| Compound | Symmetry | System | Functional | Remark | Result |
|---|---|---|---|---|---|
| GaCuGeTe4 | I-4 | start: r²SCAN | G0W0@r²SCAN | - | minimum direct gap from r²SCAN-based G₀W₀ 1.18 eV; offset of the smallest direct gap above the band gap in G0W0 starting from r2SCAN 0.37 eV |
| MnAgO2 | C2/m | 600 K | r²SCAN+U | - | frequency ω at which the normalized cumulative κL of 100 nm grains reaches 50% 117 cm⁻¹; frequency ω at which the normalized cumulative κL of 100 nm grains reaches 90% 359 cm⁻¹ |
| SnZrMg2 | P4/mmm | - | r2SCAN meta-GGA | - | ρλ along the worst axis 24.8 ×10⁻¹⁶ Ω m² |
| MnIn23As7TeSe24 | Cm | (10-1) surface | r²SCAN+rVV10 | - | E_surf 0.6 J m-2 |
| SnZrS4 | C2/m | neutral oxygen at an interstitial site, supercell of 36 atoms | DSH | - | computed maximum bandgap in the neighbourhood of the Fermi energy 2.094 eV; computed energy of the lowest unoccupied state relative to the highest occupied state 2.094 eV |
| Sr2Ag3Sn2 | C2/m | - | r2SCAN meta-GGA | - | EFG tensor eigenvalue Vzz for Sr 2.32 ×10²¹ V/m²; electric field gradient asymmetry η at the strontium nucleus 0.06; magnitude of the Sr quadrupole coupling constant 17.1 MHz; highest nuclear quadrupole resonance frequency of strontium 2.85 MHz; EFG tensor eigenvalue Vzz for Sn -17.4 ×10²¹ V/m²; electric field gradient asymmetry η at the tin nucleus 0.97 |
| Ni2EuP4(111) surface | Fddd | top layer Eu, then 2 P | r2SCAN meta-GGA | - | on-site magnetic moment μ of the outermost Eu atoms 6.80 μB |
| Pd2Ra5Rb2Te2 | P-3m1 | - | r²SCAN+rVV10 | - | shear modulus of elasticity 4 GPa; Young modulus 10 GPa |
| CHI3 | P63 | at 3 GPa | DFT-LDA | - | CBM effective mass 0.68 m₀ |
| Sn4Co7Zr4 | R3m | - | r2SCAN meta-GGA | - | ΔEf -0.4 eV atom⁻¹ |
| NaAsSe2 | Pc | - | r²SCAN+rVV10 | - | shear modulus of elasticity 9 GPa; Young modulus 24 GPa |
| MnCr2VO8 | Cmmm | - | r²SCAN+U | - | reflectance trough wavelength 550 nm; R at the reflectance dip 22 % |
| BeZnTe2 | Pmn2_1 | vacant tellurium site, Wyckoff position 2a at (0, 0.1, 0.38), chemical potentials most favourable to the defect | r²SCAN+rVV10 with HSE06 band edges | further charges may be stable | defect formation energy at mid-gap 2.15 eV |
| Pd21Mg2P6 | Fm-3m | - | r2SCAN meta-GGA | - | EFG tensor eigenvalue Vzz for Mg 0.00 ×10²¹ V/m²; EFG tensor eigenvalue Vzz for P 1.93 ×10²¹ V/m²; electric field gradient asymmetry η at the phosphorus nucleus 0.00 |
| SrV2P4O14 | P-1 | neutral vacant strontium site, Sr-rich conditions | r²SCAN+U | - | change in total magnetization -2 μB |
| Zn2InGaCl6 | C2/c | - | r²SCAN+rVV10 | - | 3d-projected electron count per Zn site in the occupied bands 10; VBM-referenced center of mass of the occupied Zn 3d partial DOS -5.77 eV; 5s-projected electron count per In site in the occupied bands 1.9; VBM-referenced center of mass of the occupied In 5s partial DOS -1.57 eV; 5p-projected electron count per In site in the occupied bands 0.7; 4s-projected electron count per Ga site in the occupied bands 1.9 |